Simulation summary

crystal, space group, case, theory, result
potassium copper antimonide K₅CuSb₂, R-3m, at 300 kelvin, r2SCAN+rVV10, frequency below which heat is carried (50%) 31 cm-1; frequency below which heat is carried (90%) 80 cm-1
rhodium arsenide RhAs₂, P2₁/c, at 600 kelvin, DFT (r2SCAN), frequency below which heat is carried (50%) 83 cm-1; frequency below which heat is carried (90%) 171 cm-1
hexagonal delafossite AgFeO₂, -, at 600 kelvin, r2SCAN+U, frequency below which heat is carried (50%) 94 cm-1; frequency below which heat is carried (90%) 257 cm-1
cesium sodium vanadium chloride Cs₂NaVCl₆, Fm-3m, at 300 kelvin, r2SCAN+U+rVV10, frequency below which heat is carried (50%) 36 cm-1; frequency below which heat is carried (90%) 191 cm-1
fergusonite LuNbO₄, -, at 300 kelvin, DFT (r2SCAN), frequency below which heat is carried (50%) 66 cm-1; frequency below which heat is carried (90%) 309 cm-1
barium thorium bromide BaThBr₆, Pmma, at 300 kelvin, r2SCAN+rVV10, frequency below which heat is carried (50%) 24 cm-1; frequency below which heat is carried (90%) 86 cm-1
Al1 Cu1 P2 S6, R3, at 600 kelvin, r2SCAN+rVV10, frequency below which heat is carried (50%) 45 cm-1; frequency below which heat is carried (90%) 98 cm-1
Ge3 O4, P4₂/mbc, at 300 kelvin, DFT (r2SCAN), frequency below which heat is carried (50%) 52 cm-1; frequency below which heat is carried (90%) 174 cm-1
sodium copper carbide NaCuC₂, P4/mmm, at 300 kelvin, DFT (r2SCAN), frequency below which heat is carried (90%) 268 cm-1
δ-SrSiO₃, -, at 600 kelvin, DFT (r2SCAN), frequency below which heat is carried (50%) 46 cm-1; frequency below which heat is carried (90%) 181 cm-1
Lu3RuO7, Amm2, at 300 K, DFT (r2SCAN), frequency below which heat is carried (50%) 48 cm-1; frequency below which heat is carried (90%) 202 cm-1
silver copper tantalum selenide AgCu₂TaSe₄, P-42m, at 600 kelvin, r2SCAN+rVV10, frequency below which heat is carried (50%) 26 cm-1; frequency below which heat is carried (90%) 49 cm-1
GaSiO3, P-31m, at 600 K, DFT (r2SCAN), frequency below which heat is carried (50%) 77 cm-1; frequency below which heat is carried (90%) 205 cm-1
GaRhS3, Pnma, at 600 K, DFT (r2SCAN), frequency below which heat is carried (50%) 61 cm-1; frequency below which heat is carried (90%) 130 cm-1
yttrium titanium oxide Y₂Ti₄O₁₁, C2/c, at 600 kelvin, DFT (r2SCAN), frequency below which heat is carried (50%) 71 cm-1; frequency below which heat is carried (90%) 351 cm-1
lanthanum copper tin sulfide La₃CuSnS₇, P6₃, at 300 kelvin, DFT (r2SCAN), frequency below which heat is carried (50%) 35 cm-1; frequency below which heat is carried (90%) 74 cm-1